First-principles data

1. Sr-Ag-Au compound SrAg2Au (R3m, no. 160): r²SCAN formation energy -0.36 eV per atom